Computed values

Calculations on tetragonal Be2S4Si (I-4, No. 82) with r²SCAN yield a cell volume of 237.0 Å³ and a number of atoms in the cell of 14.

With r²SCAN, we obtain for MgGa2GeO6 (C2/c) a volume of the conventional unit cell of 852.0 Å³ and a number of formula units Z of 8.

Calculations on cubic MgRhTiTl (F-43m, No. 216) with LAK yield a unit-cell volume of 283.0 Å³ and a number of atoms in the cell of 16.

With r²SCAN, we obtain for orthorhombic O5RhSr2 (Pna2_1, No. 33) a unit cell volume (64 atoms) of 857.6 Å³.